## Y8As3Se4 (C2/m)
r2SCAN+rVV10 results
energy above hull: 33 meV/atom
cohesive energy: 5.50 eV/atom
states at Fermi level: 0.39 per eV per atom
unenhanced Sommerfeld coefficient: 13.8 mJ/(mol K²)
density: 5.54 g/cm³